crystal  space group  theory  result
SrFe$_{2}$OS$_{2}$  Pmmn, #59  SevenNet-0 (machine-learned potential)  cell volume V (Z = 2) 250.3 Å³
AlW3  Fm-3m  SevenNet-0 (machine-learned potential)  cell volume V (16 atoms) 251.4 Å³; volume per atom 15.71 Å³